Simulation summary

B₃GaN₄ in P3m1 by DFT-LDA → conventional cell volume (Z = 1) 56.06 Å³
Ca₂Rh₂Zn in Immm by r2SCAN meta-GGA → unit cell volume (Z = 2) 200.4 Å³
Ti₂VMn₂Zn₃ in Amm2 by DFT (PBEsol) (remark: doubtful) → volume of the conventional unit cell 217.2 Å³, number of atoms in the cell 16
Co₂WSi₂ in Fmmm by HSE06 hybrid DFT → unit-cell volume 239.1 Å³, number of formula units Z 4
GeSi₈C in R3m by r2SCAN meta-GGA → volume of the unit cell (hexagonal axes, Z = 3) 552.9 Å³
Co₆Sn₅Al in Cmmm by MACE-MPA-0 (machine-learned potential) → unit cell volume 350.4 Å³, number of atoms in the cell 24
HgZn2S2Se in Imm2 by DFT (PBEsol) → cell volume (12 atoms) 264.1 Å³
Mg₂ZnCdS₄ in Cm by HSE06 hybrid DFT → volume of the conventional unit cell 724.3 Å³, number of atoms in the cell 32
antifluorite Na₂S in Fm3̄m by PBE+D3(BJ) → unit cell volume (Z = 4) 266.0 Å³
GeC in P6₃/mmc by MACE-MPA-0+D3(BJ) (machine-learned potential) → cell volume (Z = 2) 60.57 Å³, volume per atom 15.14 Å³
Ca₂RuNbO₆ in C2/m by DFT (PBEsol) → cell volume (Z = 2) 233.7 Å³
C₄Se₆ in P2₁/c by rVV10 → unit cell volume (Z = 2) 445.5 Å³
TiRhCuGa in F4̄3m by BEEF-vdW → conventional cell volume (16 atoms) 229.3 Å³
CdSnW2O8 in P2 by SevenNet-0 (machine-learned potential) → volume of the unit cell (Z = 1) 168.5 Å³, volume per atom 14.04 Å³
InGaAlAs₃ in P3m1 by SevenNet-0 (machine-learned potential) → cell volume V (6 atoms) 153.4 Å³
RuRh₃ in Pm3̄m by r2SCAN meta-GGA → volume of the conventional unit cell 54.63 Å³, number of atoms in the cell 4
kagome CoSn by r2SCAN meta-GGA → cell volume V (Z = 3) 99.66 Å³
Bi₃Sb in Cm by DFT (PBE) → cell volume V (8 atoms) 284.5 Å³
CeFeCo3Cu in P-6m2 by r2SCAN meta-GGA → volume of the unit cell 85.38 Å³, number of formula units Z 1
HfTaNb₄N₆ in P6̄m2 by DFT-LDA → unit cell volume (Z = 1) 126.6 Å³
Ti₃Se in Cmcm by SevenNet-0 (machine-learned potential) (remark: doubtful: it relaxed to a cell whose proportions differ from the given one's by over 8%) → unit cell volume (16 atoms) 269.2 Å³
Ni₅PdIn₂ in I4/mmm by HSE06 hybrid DFT (remark: doubtful) → unit cell volume (16 atoms) 218.0 Å³
Ho2Pr2Ni13B4 in Cmmm by DFT (PBE) → unit-cell volume 576.2 Å³, number of formula units Z 2
Y4HfZr3O14 in R-3m by PET-OMat-S (machine-learned potential) → cell volume (hexagonal axes) 877.7 Å³, number of formula units Z 3
Cs₇NaHg₄Ge₄Te₁₆ in C2 by HSEsol → volume of the conventional unit cell (64 atoms) 2359 Å³
CoAl2 in I4/mmm by EAM (force field) → cell volume V (Z = 2) 91.21 Å³, volume per atom 15.20 Å³
Na2CrHf2Te6 in C2/m by r2SCAN+rVV10 → unit-cell volume (22 atoms) 648.6 Å³, volume per atom 29.48 Å³
half-Heusler LaPtBi in F-43m by r2SCAN meta-GGA → unit cell volume (Z = 4) 334.0 Å³
Y₂RhSi in Amm2 by HSE06 hybrid DFT → unit-cell volume 175.1 Å³, number of formula units Z 2, volume per atom 21.89 Å³
Tm₅Si₂Sb₂ in Cmce by r2SCAN meta-GGA → conventional cell volume 888.1 Å³, number of atoms in the cell 36
Ni₄Bi₃Sb in P6̄m2 by DFT (PBEsol) → unit cell volume 147.0 Å³, number of formula units Z 1
SrGa₂ in P6/mmm by PET-OMat-S (machine-learned potential) → unit-cell volume 79.11 Å³, number of formula units Z 1